compound & space group & method & result \\
\hline
Sr2Rh3PdSb4 & P-4m2 & r2SCAN meta-GGA & ε2^inter(3 eV) 6.3; ε2^inter(5 eV) 7.1 \\
La2PdCu & Amm2 & r2SCAN meta-GGA & ε2^inter(0.5 eV) 72; ε2^inter(0.75 eV) 45; ε2^inter(1 eV) 30; ε2^inter(1.25 eV) 23; ε2^inter(1.5 eV) 17; ε2^inter(2 eV) 13 \\
CaY2Ga9 & P4/mmm & r2SCAN meta-GGA & ε2^inter(0.5 eV) 35; ε2^inter(0.75 eV) 30; ε2^inter(1 eV) 43; ε2^inter(1.25 eV) 52; ε2^inter(1.5 eV) 44; ε2^inter(2 eV) 30 \\
H-phase Ti2CS & - & r2SCAN meta-GGA & ε2^inter(0.5 eV) 59; ε2^inter(0.75 eV) 49; ε2^inter(1 eV) 36; ε2^inter(1.25 eV) 28; ε2^inter(1.5 eV) 17; ε2^inter(2 eV) 14 \\
1T-NbSe2 & - & r2SCAN+rVV10 & ε2^inter(0.5 eV) 16; ε2^inter(0.75 eV) 15; ε2^inter(1 eV) 18; ε2^inter(1.25 eV) 15; ε2^inter(1.5 eV) 8.7; ε2^inter(2 eV) 4.5 \\
Ca2AuGa3 & Fmmm & r2SCAN meta-GGA & ε2^inter(0.5 eV) 35; ε2^inter(0.75 eV) 22; ε2^inter(1 eV) 22; ε2^inter(1.25 eV) 18; ε2^inter(1.5 eV) 17; ε2^inter(2 eV) 18 \\
YTaN2 & P6_3/mmc & r2SCAN meta-GGA & ε2^inter(3 eV) 16; ε2^inter(5 eV) 6.9 \\
ScZr3Ir2 & Pmc2_1 & r2SCAN meta-GGA & ε2^inter(0.5 eV) 51; ε2^inter(0.75 eV) 30; ε2^inter(1 eV) 26; ε2^inter(1.25 eV) 23; ε2^inter(1.5 eV) 22; ε2^inter(2 eV) 18 \\
Zr3Fe & C2/m & r2SCAN meta-GGA & ε2^inter(3 eV) 17; ε2^inter(5 eV) 9.4 \\
LaAu3Al3 & Pmmn & r2SCAN meta-GGA & ε2^inter(0.5 eV) 92; ε2^inter(0.75 eV) 52; ε2^inter(1 eV) 35; ε2^inter(1.25 eV) 30; ε2^inter(1.5 eV) 20; ε2^inter(2 eV) 16 \\
Y6BiSb2Se3 & C2/m & r2SCAN+rVV10 & ε2^inter(3 eV) 9.6; ε2^inter(5 eV) 9.3 \\
Mg2PdCuGe2 & Ibam & r2SCAN meta-GGA & ε2^inter(3 eV) 8.9; ε2^inter(5 eV) 7.4 \\